r2SCAN gives the Sc-Co-Ag compound Sc3Co2Ag3 [P-62m, #189] a unit-cell volume of 136.1 Å³ and a number of formula units Z of 1. r2SCAN predicts that the iron cobalt germanide Fe2CoGe [P4/mmm, #123] has a unit-cell volume of 48.95 Å³, a number of formula units Z of 1 and a volume per atom of 12.24 Å³. r2SCAN predicts that Ca2Pb [Pnma] (remark: doubtful: two programs disagree under PBEsol) has a unit-cell volume (12 atoms) of 392.3 Å³. r2SCAN predicts that the potassium sodium tantalum oxide KNaTa2O6 [P4/mmm, #123] has a unit cell volume of 125.4 Å³, a number of formula units Z of 1 and a volume per atom of 12.54 Å³.